First-principles data

hybrid DFT (HSE06) gives In₃GaAl₃Sb₇ (No. 160) a cell volume V (hexagonal axes) of 1330 Å³ and a number of atoms in the cell of 42. hybrid DFT (HSE06) gives HfCu₄Zn (No. 216) a cell volume V of 330.9 Å³ and a number of formula units Z of 4. PET-MAD-S 1.6+D3(BJ) (machine-learned potential) gives cinnabar (mercury sulfide) (No. 154) a cell volume V (6 atoms) of 143.6 Å³. DFT (r2SCAN) predicts that K2NaRhI4Br2 (C2/m) has a cell volume V of 756.4 Å³, a number of formula units Z of 2 and a volume per atom of 37.82 Å³. PET-OMat-S (machine-learned potential) gives LiIrNiGa (F-43m) a cell volume V (Z = 4) of 199.3 Å³ and a volume per atom of 12.46 Å³. r2SCAN+rVV10 gives Ga3I2Br (Cm) a cell volume V (Z = 4) of 805.0 Å³. DFT (r2SCAN) predicts that BaCaPd₂O₅ (No. 18) has a cell volume V of 1098 Å³, a number of atoms in the cell of 72 and a volume per atom of 15.25 Å³. RPBE predicts that Co₂Ni₂PtSi₃ (No. 6) has a cell volume V (8 atoms) of 101.8 Å³ and a volume per atom of 12.72 Å³. r2SCAN+D4 gives copper(I) bromide (No. 160) a cell volume V (hexagonal axes, 18 atoms) of 354.1 Å³ and a volume per atom of 19.67 Å³. MACE-MPA-0 (machine-learned potential) predicts that W₂TiMoSi₄ (No. 6) has a cell volume V of 114.6 Å³ and a number of atoms in the cell of 8. r2SCAN+SOC gives Au₂In₃Sn (No. 115) a cell volume V of 142.8 Å³, a number of formula units Z of 1 and a volume per atom of 23.80 Å³. DFT (PBEsol) predicts that WAlS₃O (No. 2) has a cell volume V (12 atoms) of 207.5 Å³.